DFT results

[r2SCAN] Ba3SmRu2O9 in P63/mmc: total mag. moment w/o 4f contribution = 0.00 μB per formula unit
[r2SCAN] DyBCO (Ba2Cu3DyO7): total mag. moment w/o 4f contribution = 0.00 μB per formula unit
[r2SCAN] tetragonal Fe13Pr6Sb in I4/mcm, No. 140: total mag. moment w/o 4f contribution = 0.00 μB per formula unit